* In3SbS6 [P21/m], (101) surface, ending in half a plane of Sb over 3 S, from the bulk band edges: HSE06 valence band maximum below the vacuum level 6.07 eV
* InAgTe2 [P-4m2, no. 115], hole-type charge carriers: HSE06 + spin-orbit coupling S (300 K, doping 1e+18 cm⁻³) 380 μV/K, S (300 K, doping 1e+19 cm⁻³) 213 μV/K, S (300 K, doping 1e+20 cm⁻³) 94 μV/K, S (300 K, doping 1e+21 cm⁻³) 31 μV/K
* Na3Ag3W2O6F6 [R-3], interstitial H: HSE06 ε(+/0) − E_v 2.71 eV, E_c − ε(+/0) 1.31 eV, ε(0/-) − E_v 2.76 eV, E_c − ε(0/-) 1.26 eV
* SnRaO3 [Pm-3m, no. 221]: r²SCAN shifted to the HSE06 gap static refractive index n(0) 2.07, optical dielectric constant 4.27, 589 nm refractive index 2.20, lowest photon energy with direct absorption coefficient α_dir ≥ 1 μm⁻¹ 2.24 eV, theoretical excess of the optical onset over the energy gap 0.20 eV, lowest photon energy with direct absorption coefficient α_dir ≥ 10 μm⁻¹ 5.46 eV